DFT results

Ra2VCl6 (P21/c) | r²SCAN+U+rVV10 | site-averaged V spin moment (incl. induced contributions) 3 μ_B
P63/mmc TaS2(0001) on F-43m SiGe(110) | r²SCAN+rVV10 | shortest interfacial contact distance 2.19 Å | interfacial dipole energy 1.75 eV
GaBN2 (P-6m2), pressurized to 4 GPa | HSE06+D3 | relative volume change -12.58 %
Y2Pd3Pt3 (Pmmm) | DFT (r2SCAN) | plasma frequency 4.68 eV | root mean square (RMS) electron velocity on the Fermi surface 5.31 ×10⁵ m/s | figure of merit ρ0λ 13.4 ×10⁻¹⁶ Ω m² | smallest intraband plasma frequency 3.97 eV | maximum plasma frequency 5.26 eV | ρ × λ (best axis) 10.6 ×10⁻¹⁶ Ω m²
Li2Ca2BiSb (P-6m2) | r²SCAN+rVV10 | electron effective mass for density of states calculations 1.3 m_e | effective density of states in the conduction band at 300 K 3.7e+19 cm^-3 | energy separation to the next conduction band 0.88 eV | hole effective mass mp* 0.20 m_e | hole DOS effective mass 0.29 m_e | NV (300 K) 3.9e+18 cm^-3
VMoB2 (Cc) | DFT (r2SCAN) | theoretical bandgap 0.0 eV
AgAlSnS4 (I-4) | r²SCAN+rVV10 | maximum directional lattice thermal conductivity at 300 K from the Boltzmann transport equation with r2SCAN 2.37 W/(m K)
Nb5Sb2Te2 (C2/m) | r²SCAN+rVV10 | bulk modulus B0 103 GPa